Simulation summary

* Zr2Ti2N3 in C2/m, no. 12: DFT-r2SCAN DOS at the Fermi level 0.47 per eV per atom
* CuAu5Si in P4/mmm, no. 123: DFT-r2SCAN DOS at the Fermi level 0.29 per eV per atom
* Mn3Sn2 in Pnma, no. 62: DFT-r2SCAN DOS at the Fermi level 0.58 per eV per atom
* MgRhPtIn in F-43m, no. 216: DFT-r2SCAN DOS at the Fermi level 0.62 per eV per atom
* VMnAs2 in P-3m1: DFT-r2SCAN DOS at the Fermi level 0.36 per eV per atom
* Sr2YZrAs4 in P2/m, no. 10: r2SCAN+rVV10 DOS at the Fermi level 0.35 per eV per atom
* Ag4Au3In in Immm, no. 71: DFT-r2SCAN DOS at the Fermi level 0.24 per eV per atom
* SrCaAu2 in Amm2, no. 38: DFT-r2SCAN DOS at the Fermi level 0.63 per eV per atom
* Ca3Cu2Sn3 in C2/m, no. 12: DFT-r2SCAN DOS at the Fermi level 0.32 per eV per atom
* Sc4GeN2S in P-6m2, no. 187: DFT-r2SCAN DOS at the Fermi level 0.29 per eV per atom
* YbFe6Ga6 in Immm: DFT-r2SCAN DOS at the Fermi level 0.50 per eV per atom
* Nb7W in I4/mmm, no. 139: DFT-r2SCAN DOS at the Fermi level 1.21 per eV per atom
* Sc2Ru5AlB2 in P4/mbm, no. 127: DFT-r2SCAN DOS at the Fermi level 0.78 per eV per atom
* Sc5Pt3 in P4/ncc, no. 130: DFT-r2SCAN DOS at the Fermi level 0.81 per eV per atom
* LaCoGe3 in Cmmm, no. 65: DFT-r2SCAN DOS at the Fermi level 0.47 per eV per atom
* RhPt9Al2 in P4/mmm, no. 123: DFT-r2SCAN DOS at the Fermi level 0.94 per eV per atom